First-principles data

Al2 Be3 C3 in R-3m
functional: r²SCAN+rVV10
volume of the unit cell (hexagonal axes): 424.3 Å³
number of formula units Z: 6

MnIn in P4/mmm
functional: DFT-LDA
volume of the unit cell: 30.99 Å³
number of formula units Z: 1

Co4 Fe5 Ni1 in R-3m
functional: EAM (force field)
volume of the unit cell (hexagonal axes, 30 atoms): 342.1 Å³
volume per atom: 11.40 Å³

F5 Po1 Rb1 in I4mm
functional: r2SCAN meta-GGA
volume of the unit cell: 453.6 Å³
number of formula units Z: 2

Ac1 Na1 S2 in R-3m
functional: HSE06 hybrid DFT
volume of the unit cell (hexagonal axes): 329.0 Å³
number of formula units Z: 3

Fe1 O6 Rh1 Sr2 in Fm-3m
functional: r²SCAN+U
volume of the unit cell: 482.4 Å³
number of atoms in the cell: 40
volume per atom: 12.06 Å³

Au1 Cu3 S2 in R32
functional: SevenNet-l3i5 (machine-learned potential)
volume of the unit cell (hexagonal axes, 18 atoms): 355.2 Å³

antifluorite Na2Se in Fm-3m
functional: DFT-LDA
volume of the unit cell (Z = 4): 294.4 Å³

C2 Ti1 Zr1 in Pmmn
functional: GGA-PBE
volume of the unit cell: 93.25 Å³
number of formula units Z: 2

ordered Ga0.5Al0.5N in R-3m
functional: PET-OMAD-S (machine-learned potential)
volume of the unit cell (hexagonal axes, 12 atoms): 106.2 Å³

Fe1 La4 Sn1 in Immm
functional: r2SCAN meta-GGA
volume of the unit cell (Z = 4): 728.4 Å³
volume per atom: 30.35 Å³

HfSn3S8 in Cm
functional: r²SCAN+D3(BJ)
volume of the unit cell: 548.6 Å³
number of formula units Z: 2
volume per atom: 22.86 Å³

Ir1 La2 Mg1 O6 in P21/c
functional: r2SCAN meta-GGA
volume of the unit cell: 248.8 Å³
number of formula units Z: 2
volume per atom: 12.44 Å³

Fe2 Na1 O4 Zn1 in R-3m
functional: r2SCAN meta-GGA
volume of the unit cell (hexagonal axes, Z = 3): 244.3 Å³

Co1 Cu1 F4 in Immm
functional: GGA-PBEsol
volume of the unit cell: 135.2 Å³
number of formula units Z: 2

Bi2 Sb1 Te3 in P-3m1
functional: r²SCAN+D4
volume of the unit cell: 414.1 Å³
number of formula units Z: 2